{"compound": "Ge2TeSe", "space_group": "R3m, No. 160", "method": "r²SCAN with independent particles and HSE06's gap", "limiting solar efficiency of a film 100 nm thick [%]": 22.7}
{"compound": "Cu2WTe4", "space_group": "I-42m, No. 121", "method": "an independent-particle absorption spectrum (r²SCAN+rVV10, shifted to HSE06's gap)", "limiting solar efficiency of a film 100 nm thick [%]": 18.8, "birefringence at 589 nm": 0.249, "refractive index at 589 nm": 4.98, "calculated height of the onset of absorption above the band gap [eV]": 0.23}
{"compound": "double perovskite Cs2InSbCl6", "method": "an independent-particle absorption spectrum (r²SCAN+rVV10, shifted to HSE06's gap)", "limiting solar efficiency of a film 100 nm thick [%]": 16.9, "birefringence at 589 nm": 0.000, "refractive index at 589 nm": 2.76, "calculated height of the onset of absorption above the band gap [eV]": 0.03}